Computed values

With r2SCAN, we obtain for Pd5Sb (C2/m) a field gradient Vzz (Sb) of 5.36 ×10²¹ V/m², a field gradient's asymmetry (Sb) of 0.51, a quadrupole coupling size (Sb) of 70.4 MHz and a highest NQR line (Sb) of 20.2 MHz.
With r2SCAN, we obtain for CaRu3O12 (R3c) a site moments (Ru) of 0.25 μB.
Calculations on ScSeS (P-1) (T/K = 600) with r2SCAN yield a frequency below which heat is carried (50%) of 59 cm-1 and a frequency below which heat is carried (90%) of 209 cm-1.
With r2SCAN+rVV10, we obtain for InBi (indium bismuthide) (Fm-3m) a bulk modulus of 51 GPa.
With r2SCAN+U, we obtain for helvite (Be3Mn4Si3O12S) a mean electron effective mass of 0.47 electron masses.
Calculations on ZnInF4 (P1) with r2SCAN yield a largest longitudinal e of 0.81 C/m², a largest longitudinal d of 8.6 pC/N, a largest shear d of 18.6 pC/N, a size of hydrostatic d of 6.8 pC/N, a largest longitudinal g of 49.7 mV m/N and a largest thickness coupling k2 of 3.5 %.
Calculations on Fe2Ir (I4/mmm) with r2SCAN yield a bulk modulus of 221 GPa.
Calculations on Ba2LaGaS5 (Cmc21) with r2SCAN+rVV10 yield an energy above hull of 44 meV/atom, a cohesive energy of 5.07 eV/atom and a density of 4.36 g/cm³.
With r2SCAN+U, we obtain for CsVO(PO4) (P212121) an effective density of valence states at 300 K of 1.7e+21 per cm³, a distance to the next valence band of its spin of 0.00 eV and a distance to the valence top of the other spin of 1.73 eV.
With r2SCAN, we obtain for YNi5Si2 (Immm) a states at the Fermi level per eV per atom of its element (Y 4d) of 0.34, a states at the Fermi level per eV per atom of its element (Ni 3d) of 0.51 and a states at the Fermi level per eV per atom of its element (Si 3p) of 0.28.
Calculations on Li2CaZrAs4 (P4mm) with optB88-vdW yield a density of states within about 0.2 eV of the Fermi level of 0.344 states/eV per atom.
Calculations on Au5Sn2Sb2 (C2/m) with r2SCAN+rVV10 yield an interband ε2 (3 eV) of 14 and an interband ε2 (5 eV) of 4.7.